Computed values

According to a learned potential, in random cells that it relaxed and DFT didn't, SnPd4Sb3 (#44) (pair: Sb Sn) has an ordering energy by a learned potential, in cells that it relaxed and DFT didn't of 2 meV per atom.